Crystal; Space group; Theory; Unit cell volume (8 atoms) [Å³]
Hf4N2AsSb; P-6m2; LAK; 130.9